Calculated properties

Crystal & Space group & Functional & Result \\
\hline
AuAl & P6/mmm & optB86b-vdW & cell volume 116.9 Å³; number of atoms in the cell 6; volume per atom 19.49 Å³ \\
Mn$_3$TiO$_6$ & #157 & r2SCAN+U & conventional cell volume 320.1 Å³; number of atoms in the cell 30 \\
TlSb(SO$_4$)$_2$ & #147 & r²SCAN & unit cell volume 188.4 Å³; number of atoms in the cell 12; volume per atom 15.70 Å³ \\
Cr$_8$Ru & #139 & r²SCAN & unit cell volume (Z = 2) 233.8 Å³; volume per atom 12.99 Å³ \\
L21 Ru$_2$ZrSn & - & PBE & unit cell volume (16 atoms) 271.0 Å³ \\
PtAlGeIrTe2 & P21/c & r2SCAN+D4 & volume of the conventional unit cell (24 atoms) 489.4 Å³ \\
MgAg$_2$SnS$_4$ & #111 & r2SCAN0 & volume of the unit cell 189.6 Å³; number of atoms in the cell 8 \\
Mo$_6$PtAl & #115 & EAM (force field) & unit cell volume 259.7 Å³; number of formula units Z 2; volume per atom 16.23 Å³ \\
MgZrH4 & R-3m & r²SCAN & conventional cell volume (hexagonal axes) 321.8 Å³; number of atoms in the cell 36 \\
Co$_2$Ni$_2$Cu & #160 & EAM (force field) & unit cell volume (hexagonal axes) 167.5 Å³; number of formula units Z 3 \\
griceite (LiF) & - & PBEsol+D3 & cell volume V 62.72 Å³; number of formula units Z 4; volume per atom 7.840 Å³ \\
LiMgSeI & #160 & r2SCAN+rVV10 & volume of the conventional unit cell (hexagonal axes, 12 atoms) 340.9 Å³ \\
Pb4GeCSn2 & R3m & rev-vdW-DF2 & cell volume (hexagonal axes, Z = 3) 805.5 Å³ \\
MoVCu$_2$Ge$_4$ & #99 & PBEsol & volume of the unit cell 111.9 Å³; number of formula units Z 1 \\
HgMnTe$_2$ & #8 & r²SCAN & cell volume V (Z = 2) 267.3 Å³ \\
BaBeSiO$_4$ & #8 & r²SCAN & unit cell volume (Z = 2) 191.2 Å³ \\
RbSrInTe3 & Cmcm & r2SCAN+rVV10 & unit cell volume (Z = 4) 937.2 Å³ \\
AgCuAl2Te4 & I-42m & r2SCAN+rVV10 & unit cell volume (Z = 2) 456.5 Å³; volume per atom 28.53 Å³ \\
Pd$_3$NiCu$_2$ & #123 & PBEsol & unit cell volume 77.31 Å³; number of atoms in the cell 6 \\
SnSO4 & P-1 & r2SCAN+rVV10 & volume of the conventional unit cell (Z = 2) 168.2 Å³ \\
Bi$_2$Sb$_4$Te$_9$ & #12 & PET-OMat-S+D3(BJ) (machine-learned potential) & volume of the unit cell 980.2 Å³; number of atoms in the cell 30 \\
Pb$_2$ScTaO$_6$ & #25 & PBEsol & unit-cell volume (10 atoms) 135.7 Å³ \\
Pb$_2$Si & #225 & LDA & volume of the unit cell 335.9 Å³; number of atoms in the cell 12 \\
NaCl-type SnSe & - & r²SCAN & unit cell volume 216.8 Å³; number of atoms in the cell 8 \\
Zn2HfSnO6 & R3 & MACE-MPA-0 (machine-learned potential) & volume of the conventional unit cell (hexagonal axes, Z = 3) 357.4 Å³; volume per atom 11.91 Å³ \\
ScAlO$_3$ perovskite & - & revPBE+D3 & unit-cell volume 186.2 Å³; number of formula units Z 4 \\
akimotoite (MgSiO3) & R-3 & r2SCAN+rVV10 & cell volume V (hexagonal axes, 30 atoms) 261.3 Å³; volume per atom 8.710 Å³ \\
Sr$_2$Rh & #225 & PBEsol & volume of the conventional unit cell (Z = 4) 372.5 Å³; volume per atom 31.04 Å³ \\
SrAl$_2$P$_2$ & #194 & r²SCAN & unit cell volume 227.7 Å³; number of atoms in the cell 10; volume per atom 22.77 Å³ \\
InTe & #8 & r2SCAN+D3(BJ) & unit-cell volume (8 atoms) 287.5 Å³ \\
AgAlTeSe & #24 & SCAN & conventional cell volume (Z = 4) 436.1 Å³; volume per atom 27.26 Å³ \\
MgZn$_2$ & #15 & PBEsol & conventional cell volume 193.2 Å³; number of formula units Z 4; volume per atom 16.10 Å³ \\